First-principles data

Calculations on tetragonal TaW7 intermetallic in P4/mmm with GGA-PBEsol yield an energy of formation of -0.06 eV per atom. With LDA, we obtain for trigonal Co2Cu7Sn3 intermetallic in P3m1 (remark: doubtful: it includes the strain energy of another functional's geometry) an energy of formation of 0.09 eV per atom. With BEEF-vdW, we obtain for tetragonal Heusler Rh2FeSn an energy of formation of -0.32 eV per atom. With r²SCAN+rVV10, we obtain for CdIn2P2Te in Imm2 an energy of formation of -0.37 eV per atom. With MACE-MPA-0+D3(BJ) (machine-learned potential), we obtain for LiMgInO3 in Imm2 an energy of formation of -2.27 eV per atom. Calculations on tetragonal lanthanum oxide (La2O) in P4/mmm with r²SCAN yield an energy of formation of -2.01 eV per atom. In the lab, TiSi (Pnma) shows a formation enthalpy of -39.2 kcal/mol (298 K). With r²SCAN, we obtain for tetragonal titanium monosilicide in I41/amd an energy of formation of -0.78 eV per atom. Calculations on Fe2Pt in Pnma with r²SCAN yield an energy of formation of -0.21 eV per atom. With r²SCAN, we obtain for Au3Cu2 in Immm an energy of formation of -0.05 eV per atom. Calculations on monoclinic BiMgSe2I in C2/m with r²SCAN yield an energy of formation of -0.88 eV per atom. Calculations on monoclinic InAsTe3 in C2/m with r²SCAN+rVV10 yield an energy of formation of -0.18 eV per atom. With r²SCAN+rVV10, we obtain for orthorhombic TlCuZrTeS2 in Cmcm an energy of formation of -0.97 eV per atom.